Simulation summary

formula  symmetry  method  remark  result
SrGe(BO₃)₂  P2₁/c  r2SCAN  -  cell volume (20 atoms) 215.4 Å³; volume per atom 10.77 Å³
ferberite (FeWO4)  P2/c  RPBE  -  cell volume 146.4 Å³; number of atoms in the cell 12
BiSeBr  Pnma  PET-OMAD-S (machine-learned potential)  doubtful: it relaxed to a cell whose proportions differ from the given one's by over 8%  cell volume (12 atoms) 359.2 Å³; volume per atom 29.93 Å³
La2CuScO6  P21/c  r2SCAN  -  cell volume (20 atoms) 249.8 Å³; volume per atom 12.49 Å³
Ag2Al  Fmmm  PBEsol  doubtful  cell volume 191.7 Å³; number of atoms in the cell 12; volume per atom 15.97 Å³
PdCuAg₅Au  Fmm2  PET-OMAD-S (machine-learned potential)  -  cell volume 503.8 Å³; number of formula units Z 4; volume per atom 15.74 Å³
NaAg₃O₄  Pm3̄n  r2SCAN  -  cell volume (16 atoms) 202.7 Å³
Ca₂ZnN₂  I4/mmm  PBE  -  cell volume (Z = 2) 163.1 Å³